Within r²SCAN, Pt$_3$Ni$_8$W [No. 6] is found to have a field gradient Vzz (W) of 14.9 ×10²¹ V/m².